Compound  Space group  System  Theory  Sommerfeld coefficient [mJ/(mol K²)]
ZrRu2N  No. 65  -  PBEsol+DMFT  7.076
Pt2NbTaLa  No. 119  -  PBEsol+DMFT  18.505
GaCoFeV  No. 216  +0.8% biaxial strain in the (001) plane  PBEsol+DMFT  27.388
Mg4NiPtS8  C2/m  -  PBEsol+DMFT  9.52